formula & symmetry & case & experimental value & theory & remark & result \\
\hline
Bi$_{2}$ScTe$_{4}$ & R$\bar{3}$m & - & - & DFT-HSE06 & doubtful: it includes the strain energy of another functional's geometry & formation energy -0.53 eV/atom \\
SnNi$_{6}$Mn & P$\bar{6}$m2 & - & - & DFT-r2SCAN & - & optical reflectivity R at 450 nm 54 %; optical reflectivity R at 550 nm 60 %; optical reflectivity R at 633 nm 67 %; optical reflectivity R at 650 nm 66 % \\
Ag$_{3}$Hf & P4/nmm & - & - & revTPSS & doubtful: it includes the strain energy of another functional's geometry & formation energy -0.02 eV/atom \\
Ni$_{5}$PdFe$_{2}$ & Pbam & biaxial ε$_{∥}$ = +0.5%, (001) plane & - & DFT-PBEsol & - & lattice parameter along the a axis 5.068 Å; b lattice parameter 10.12 Å; lattice parameter c 3.512 Å; mass per unit volume 9.432 g/cm3; average distance from each atom to its closest neighbor 2.457 Å; minimum first-shell coordination distance d$_{min}$ of Fe 2.435 Å \\
AlGa$_{4}$Sb$_{5}$ & R3m & hole-type charge carriers & - & r2SCAN with spin–orbit coupling & The undoped crystal's own electrons and holes change the coefficient by 10 μV/K or more up to 10¹⁸ per cm³ at 600 K and up to 10¹⁹ at 900 K, and the second set's often at heavier doping and lower temperature too. Those values, of which some even have their sign reversed, hang on the gap, and on giving electrons and holes the same relaxation time. r2SCAN usually makes a gap too narrow. HSE06 gives these bands a gap of 0.76 eV & thermopower at room temperature for a doping level of 1e+18 cm⁻³ 391 uV/K; thermopower at room temperature for a doping level of 1e+19 cm⁻³ 202 uV/K; thermopower at room temperature for a doping level of 1e+20 cm⁻³ 63 uV/K \\
RbIO4 & I41/a & Ca on Rb's site & - & r2SCAN with HSE06 band edges & further charges may be stable & number of unpaired electrons in the +1 charge state 0.00; number of unpaired electrons in the 0 charge state 1 \\
(110)-oriented Sn$_{2}$Mg$_{3}$O$_{7}$ surface & Cmc2$_{1}$ & outermost layer O, subsurface Mg and O and, on the other side, outermost layer O, subsurface Sn & - & DFT-r2SCAN & - & mean surface excess energy per unit area 1.66 J/m2; occupied surface-state level above the bulk VBM 0.59 eV; depth of empty surface states below the conduction band minimum 0.32 eV; average of the principal surface stresses (mean of both faces, tension positive) 0.2 N/m \\
YScPdAg & P4mm & - & - & DFT-r2SCAN & - & shear elastic modulus 27.2 GPa; Young's modulus E 74.3 GPa; Poisson coefficient 0.36; mass per unit volume 6.98 g/cm3; bulk modulus under hydrostatic loading 91.5 GPa; universal elastic anisotropy index 0.25 \\
Ga$_{2}$Au$_{8}$Mg & P$\bar{1}$ & - & - & DFT-r2SCAN & - & electric field gradient V$_{zz}$ at Mg 2.17 ×10²¹ V/m²; η$_{Q}$(Mg) 0.24; unsigned quadrupole coupling constant (QCC) of Mg 10.4 MHz; highest-frequency Mg NQR line 3.10 MHz; electric field gradient V$_{zz}$ at Ga -2.46 ×10²¹ V/m²; η$_{Q}$(Ga) 0.73 \\
a-B$_{0.9}$Si$_{0.1}$O$_{1.55}$ gate dielectric on 4H-SiC & - & - & - & dielectric-dependent PBE0 & a learned potential made the glass & calculated E$_{g}$ of the dielectric 10.652 eV \\
Au$_{7}$Ca$_{2}$Ge$_{2}$ & C2/m & - & - & DFT-r2SCAN & - & electric field gradient V$_{zz}$ at Ca 2.41 ×10²¹ V/m²; η$_{Q}$(Ca) 0.48; unsigned quadrupole coupling constant (QCC) of Ca 2.38 MHz; highest-frequency Ca NQR line 0.497 MHz; electric field gradient V$_{zz}$ at Ge 2.32 ×10²¹ V/m² \\
CaC$_{6}$ & P6$_{3}$/mmc & - & - & DFT-r2SCAN & - & hyperbolic window width 0.82 eV; avg. Im ε$_{inter}$ for λ from 800 to 2500 nm 5.4 \\
PtMo$_{2}$B$_{2}$ & Immm & - & - & DFT-PBEsol & - & lowest optical phonon frequency at Γ (imaginary shown as negative) 143.8 cm⁻¹; electron-phonon coupling strength λ 0.460; electron mean free path at room temperature 4.494 nm \\
Cs4SBrF & P21/m & - & - & r2SCAN+rVV10 shifted to the HSE06 gap & - & long-wavelength index of refraction 1.74; electronic part of the relative permittivity (ε$_{el}$) 3.04; real refractive index (589 nm) 1.81; birefringence Δn at long wavelengths 0.033; 589 nm birefringence 0.050; photon energy hν at the 1 per micron onset of direct absorption 2.90 eV \\
IrAs3 & Im-3 & - & bulk modulus 150 GPa (skutterudite) & DFT-HSE06 & - & K$_{0}$ 152 GPa \\
PtK$_{2}$ & Fm$\bar{3}$m & electrons in the conduction band & - & HSE06 with spin–orbit coupling & - & thermopower at room temperature for a doping level of 1e+18 cm⁻³ -519 uV/K; thermopower at room temperature for a doping level of 1e+19 cm⁻³ -323 uV/K; thermopower at room temperature for a doping level of 1e+20 cm⁻³ -143 uV/K; thermopower at room temperature for a doping level of 1e+21 cm⁻³ -41 uV/K \\
Sc$_{6}$YLa & P$\bar{6}$m2 & - & - & DFT-r2SCAN & - & formation energy 0.04 eV/atom \\
In$_{5}$PtPdSr & Imm2 & - & - & DFT-r2SCAN & - & Drude plasma frequency 4.64 eV; rms Fermi velocity ⟨v_F²⟩^(1/2) 8.48 ×10⁵ m/s; ρλ 20.4 ×10⁻¹⁶ Ω m²; lowest plasma frequency ω$_{p}$ 4.17 eV; maximum plasma energy ħω_p 5.13 eV; best-axis ρλ 16.8 ×10⁻¹⁶ Ω m² \\
HgSb2Se2Cl2 & C2/m & +0.8% biaxial strain in the (001) plane & - & DFT-r2SCAN & - & first-shell Se bond distance (max.) 2.794 Å; ε$_{⊥}$ (normal to the (001) plane) -0.763 % \\
PdPbF$_{5}$ & C2/c & - & - & DFT-r2SCAN & - & F 2p PDOS per atom integrated over occupied states 5.6; centroid of the occupied F 2p PDOS (E$_{VBM}$ = 0) -3.70 eV \\
Sc12HfAl3 & P4/mmm & - & - & DFT-r2SCAN & - & Hf atomic magnetic moment μ(Hf) 0.20 Bohr magnetons \\
Cu3RuF8 & C2 & - & - & DFT-r2SCAN & - & calculated band gap E$_{g}$ of the nonmetallic spin channel 2.74 eV \\
(001)-oriented BaMo$_{2}$O$_{16}$P$_{4}$ surface & P2$_{1}$/c & outermost layer O (out of MoO$_{2}$), subsurface a half-occupied layer of O, a half-occupied layer of O$_{2}$P$_{2}$, a half-occupied layer of O, MoO (out of MoO$_{2}$) and OP & - & r2SCAN+U & - & occupied surface-state level above the bulk VBM 0.88 eV; depth of empty surface states below the conduction band minimum 0.46 eV; tensile surface stress τ averaged over in-plane directions 0.7 N/m \\
PdLiNaSe$_{2}$ & Cmc2$_{1}$ & - & - & r2SCAN+rVV10 & - & mass per unit volume 4.91 g/cm3; decomposition energy (negative if stable) 31 meV atom⁻¹; cohesive energy 3.46 eV/atom \\